With DFT-PBEsol, we obtain for rhombohedral Cd₂STe (R3m) a cell volume V (hexagonal axes) of 348.2 Å³ and a number of atoms in the cell of 12.

With r²SCAN+rVV10, we obtain for AgAl4Te7 (Pmn21) a unit cell volume (24 atoms) of 840.2 Å³.

Calculations on monoclinic Cd₄HgS₅ (Cm) with MACE-MPA-0+D3(BJ) (machine-learned potential) yield a volume of the unit cell (20 atoms) of 509.6 Å³ and a volume per atom of 25.48 Å³.

With DFT-r2SCAN, we obtain for tetragonal Mn₃Ge (I4/mmm) a unit cell volume of 103.0 Å³ and a number of formula units Z of 2.

Calculations on monoclinic CoNiO₂ (P2/m) with SevenNet-l3i5 (machine-learned potential) (remark: doubtful: it relaxed to a cell whose proportions differ from the given one's by over 8%) yield a cell volume V (Z = 1) of 38.49 Å³.

Calculations on trigonal NaLuMg₂Cd₄Te₈ (P3̄m1) with r²SCAN+rVV10 yield a unit cell volume of 532.3 Å³ and a number of formula units Z of 1.

Calculations on monoclinic PmPaSe₄ (C2/m) with r²SCAN+rVV10 yield a unit cell volume (12 atoms) of 373.3 Å³.

Calculations on tetragonal TiPt₃ (I4/mmm) with DFT-r2SCAN yield a unit cell volume of 120.9 Å³ and a number of atoms in the cell of 8.

With DFT-PBEsol, we obtain for hexagonal K₄Na₂PBi (P6̄m2) a cell volume of 273.0 Å³ and a number of atoms in the cell of 8.

Calculations on triclinic LiGdHg₇Cd₇Te₈Se₈ (P1) with r²SCAN+rVV10 yield a unit-cell volume (32 atoms) of 1008 Å³ and a volume per atom of 31.49 Å³.

Calculations on tetragonal Nb₈Ni₂PdSb₄ (I4̄2m) with DFT-r2SCAN yield a conventional cell volume (Z = 2) of 543.0 Å³.

With DFT-r2SCAN, we obtain for Mg2InVN4 (Pmn21) a unit cell volume (Z = 2) of 205.1 Å³.

With DFT-HSE06, we obtain for tetragonal ZnGa₂P₄H₄ (I4̄) a unit-cell volume of 365.0 Å³ and a number of formula units Z of 2.

Calculations on C4H5N2SCl (Cmcm) with r²SCAN+rVV10 yield a cell volume V of 655.2 Å³ and a number of atoms in the cell of 52.

Calculations on Ba2Au3Sn4As (P-4m2) with PET-MAD-S 1.6 (machine-learned potential) yield a unit cell volume (Z = 1) of 267.8 Å³.

Calculations on ScZnInO4 (R3m) with DFT-r2SCAN yield a cell volume V (hexagonal axes, 21 atoms) of 264.6 Å³.